Calculated properties

| Crystal | Space group | System | Functional | Remark | Result |
|---|---|---|---|---|---|
| CaLaCuS3 | Cmcm | - | r²SCAN | - | volume 22.5 Å³ per atom |
| Cr0.25Zr0.75B2 | P6/mmm | disordered solid solution | r²SCAN | - | formation energy -0.81 eV per atom |
| Ca2MgZn3 | R-3m | - | r²SCAN | - | plasma frequency 5.55 eV; rms Fermi velocity 6.63 ×10⁵ m/s; resistivity times mean free path 11.8 ×10⁻¹⁶ Ω m²; lowest plasma frequency 5.25 eV; highest plasma frequency 5.70 eV; resistivity times mean free path along best axis 11.5 ×10⁻¹⁶ Ω m² |
| wurtzite AlN | P63mc | C on N's site next to Zr on Al's site | r²SCAN | C_N–Zr_Al(+4) may not be converged | transition level above valence band (+4/+3) -0.57 eV |
| SnNb2O6 | R3m | - | r²SCAN | - | mean on site force constant (Sn) 117 N/m; mean on site force constant (Nb) 490 N/m; mean on site force constant (O) 206 N/m |
| Zn3Te2Se | Cc | free carriers (electrons) | r²SCAN + SOC | - | Seebeck coefficient at 300 K (doping 1e+18 per cm³) -224 μV/K; Seebeck coefficient at 300 K (doping 1e+19 per cm³) -77 μV/K; Seebeck coefficient at 300 K (doping 1e+20 per cm³) -23 μV/K |
| Nb3SBr7 | P3m1 | - | r²SCAN+rVV10 | - | mean Bader basin volume (Nb) 13.8 Å³; mean Bader basin volume (S) 24.8 Å³; mean Bader basin volume (Br) 30.1 Å³ |
| B2 YbAu | - | - | r²SCAN | - | bulk modulus 74 GPa |
| La2TaN3 | C2/c | - | r²SCAN | - | mean Bader basin volume (La) 20.2 Å³; mean Bader basin volume (Ta) 13.8 Å³; mean Bader basin volume (N) 15.1 Å³ |
| InGeSe3 | P-31m | free carriers (electrons) | r²SCAN + SOC | - | Seebeck coefficient at 900 K (doping 1e+18 per cm³) -394 μV/K; Seebeck coefficient at 900 K (doping 1e+19 per cm³) -210 μV/K; Seebeck coefficient at 900 K (doping 1e+20 per cm³) -92 μV/K |
| CoNiSi4 | P4/mmm | - | r²SCAN | - | percent change of axes for 1 percent of volume (a) 0.33; percent change of axes for 1 percent of volume (c) 0.33 |
| MgV4O10·4H2O | P-1 | - | r²SCAN+U | - | other spins edge below the valence band top 1.98 eV; other spins edge above the conduction band bottom 0.12 eV |